Q: What does r²SCAN+U give for Na2CuVF7 (sodium copper vanadium fluoride) (Pnma, #62)?
A: The magnetisation is 0.085 T.

Task: estimate the r²SCAN+rVV10 result for SrIn2NpCl8 (P2/m).
Answer: magnetisation 0.11 T and spin polarisation at Fermi level 56 %

Task: estimate the r2SCAN result for the Sr-Rh-Ga compound Sr4RhGa (C2/c, #15).
Answer: magnetisation 0.004 T and spin polarisation at Fermi level 28 %

Q: What does r2SCAN give for Na3Mn2InSe6 (C2/m)?
A: The magnetisation is 0.35 T and the spin polarisation at Fermi level is 100 %.

Task: estimate the r²SCAN+rVV10 result for Ba6Te5 (C2/m).
Answer: magnetisation 0.020 T and spin polarisation at Fermi level -26 %

Task: estimate the r2SCAN result for Ni12Pt3Cu (P4/mmm).
Answer: magnetisation 0.64 T and spin polarisation at Fermi level -75 %

Q: What does r2SCAN give for the Y-Ag compound Y13Ag2 (P-1, #2)?
A: The magnetisation is 0.083 T and the spin polarisation at Fermi level is 15 %.

Q: What does r²SCAN+U give for BaMn(PO4)2 (P-3)?
A: The magnetisation is 0.23 T.

Q: What does r2SCAN give for the Ti-Fe compound TiFe3 (Cmcm, #63)?
A: The magnetisation is 1.28 T and the spin polarisation at Fermi level is -44 %.

Q: What does r²SCAN+rVV10 give for the Y-Sn-Bi compound Y5Sn2Bi2 (Cmce, #64)?
A: The magnetisation is 0.046 T and the spin polarisation at Fermi level is 60 %.

Task: estimate the r2SCAN result for the Zr-Co-Pd compound ZrCo2Pd (P4/mmm, #123).
Answer: magnetisation 0.37 T and spin polarisation at Fermi level -87 %

Q: What does r2SCAN give for ScMnP (scandium manganese phosphide) (P-62m, #189)?
A: The magnetisation is 0.73 T and the spin polarisation at Fermi level is -64 %.

Task: estimate the r2SCAN result for the Sr-Ir-Zn-Ga compound SrIrZnGa2 (P4/mmm, #123).
Answer: magnetisation 0.040 T and spin polarisation at Fermi level -14 %

Q: What does r²SCAN+U+rVV10 give for NaCu2ZrCl8 (sodium copper zirconium chloride) (P-1, #2)?
A: The magnetisation is 0.041 T.

Q: What does r²SCAN+U+rVV10 give for TlGeVCl6 (P312, #149)?
A: The magnetisation is 0.092 T.

Q: What does r2SCAN give for Ba2TiVS6 (C2/m)?
A: The magnetisation is 0.051 T.